Simulation summary

## rhombohedral CoFe3VZr (space group R3m, rhombohedral)
PBEsol results
remark: doubtful
total spin moment: 0.00 μB per formula unit

## tetragonal Al2Sr (space group P4/nmm, tetragonal)
r²SCAN results
net magnetic moment: 0.00 μB/formula unit

## Mg3MnN4 (space group Pmn21)
r²SCAN results
magnetic moment: 1.00 μB per formula unit

## RhPd2Ni (space group Pmm2)
PBEsol results
remark: another spin order may be lower
magnetic moment per formula unit: 1.63 μB

## C15 V2Zr
r²SCAN results
net magnetic moment: 0.00 μB per formula unit

## tetragonal Ti2Cu2La2Ba2O11 (space group P4/mmm, tetragonal)
r²SCAN+U results
total spin moment per formula unit: 0.00 μB

## monoclinic PuLaNa2O6 (space group P2_1/c, monoclinic)
r²SCAN results
net magnetic moment: 0.00 μB/formula unit

## Bi4ZnO9 (space group P2/c)
HSE06 results
total spin moment: 0.00 μB per formula unit

## orthorhombic CaHF3 (space group Pna2_1, orthorhombic)
PBE results
magnetic moment: 0.00 μB/formula unit

## monoclinic Sc4CS3 (space group C2/m, monoclinic)
r²SCAN results
net moment: 0.00 μB per formula unit

## orthorhombic BaSiN2 (space group Cmce, orthorhombic)
r²SCAN results
net moment per formula unit: 0.00 μB

## MnPd3Co3Pt (space group P4mm)
PBEsol results
remark: another spin order may be lower
net moment: 10.09 μB/formula unit